DFT results

Within r2SCAN, Ca2GeO4 (space group I41/acd) is found to have a total spin moment per formula unit of 0.00 μB.

K3SbSe4 (space group Cmc2_1) was studied in PBE, where its total spin moment per formula unit equals 0.00 μB.

Within r2SCAN, ErLuNi (space group Pnma) (remark: 4f moments left out) is found to have a total spin moment per formula unit of 0.00 μB.

CdK2GeO4 (space group Pca2_1) was studied in r2SCAN+rVV10, where its total spin moment per formula unit equals 0.00 μB.

Ga3PdCa2 (space group Cm) was studied in r2SCAN, where its total spin moment per formula unit equals 0.00 μB.

Within r2SCAN, CuNi7Si4 (space group P-62m) is found to have a total spin moment per formula unit of 0.00 μB.

Mg25K4 (space group I-43m) was studied in r2SCAN, where its total spin moment per formula unit equals 0.00 μB.

MnCaO3 (space group R-3) was studied in PBE, where its total spin moment per formula unit equals 0.00 μB.

Al2Si (space group Imma) was studied in r2SCAN, where its total spin moment per formula unit equals 0.00 μB.

Fe2AsCl (space group P-6m2) was studied in PBE (remark: another spin order may be lower), where its total spin moment per formula unit equals 3.67 μB.

In2Cd3Si2P4S4 (space group P-4) was studied in r2SCAN, where its total spin moment per formula unit equals 0.00 μB.

Within PBE, Pt4NiPdFeMn (space group Amm2) (remark: another spin order may be lower) is found to have a total spin moment per formula unit of 9.37 μB.

MgAl2O3(OH)2 (space group C2/m) was studied in r2SCAN+D3, where its total spin moment per formula unit equals 0.00 μB.

CrSeS (space group P3m1) was studied in SCAN+rVV10 (remark: another spin order may be lower), where its total spin moment per formula unit equals 2.23 μB.

LuSr2SbO6 (space group C2/m) was studied in r2SCAN, where its total spin moment per formula unit equals 0.00 μB.

AlGaY (space group P-6m2) was studied in r2SCAN, where its total spin moment per formula unit equals 0.00 μB.

Within HISS, AlMn (space group P4/mmm) (remark: other calculations of this phase find no net moment) is found to have a total spin moment per formula unit of 3.77 μB.

ScCu3Ba4O9 (space group Pm-3n) was studied in r2SCAN, where its total spin moment per formula unit equals 0.00 μB.

Cs3AsTe4 (space group Pnma) was studied in r2SCAN+rVV10, where its total spin moment per formula unit equals 0.00 μB.

Within r2SCAN, OsLaH6 (space group P-1) is found to have a total spin moment per formula unit of 0.00 μB.

Within r2SCAN, AlTcHf2 (space group P4/mmm) is found to have a total spin moment per formula unit of 0.00 μB.

Within HSE06, CoNbSe2 (space group P-4m2) (remark: another spin order may be lower) is found to have a total spin moment per formula unit of 0.84 μB.

Al2Ba3O5Te (space group P2_13) was studied in r2SCAN, where its total spin moment per formula unit equals 0.00 μB.

MgSi7P2 (space group I-4m2) was studied in r2SCAN, where its total spin moment per formula unit equals 0.00 μB.

Within r2SCAN+rVV10, Mg3Se2S (space group C2) is found to have a total spin moment per formula unit of 0.00 μB.

Within PBEsol, EuPt4Ag (space group F-43m) (remark: not the ground state) is found to have a total spin moment per formula unit of 6.60 μB.

Within HSE06+D3, claudetite (As2O3) is found to have a total spin moment per formula unit of 0.00 μB.

Within r2SCAN+rVV10, SiP2 (space group Pmc21) is found to have a total spin moment per formula unit of 0.00 μB.

Within r2SCAN, Nb2TiMgBa4O12 (space group R-3m) is found to have a total spin moment per formula unit of 0.00 μB.

Cs2ZnTiTe4 (space group I-42m) was studied in PBE, where its total spin moment per formula unit equals 0.00 μB.

Tl2V2Br5F (space group P-1) was studied in r2SCAN+U+rVV10, where its total spin moment per formula unit equals 0.00 μB.

Within r2SCAN+D3(BJ), CuC2N2Se2 (space group P-1) (remark: another spin order may be lower) is found to have a total spin moment per formula unit of 1.00 μB.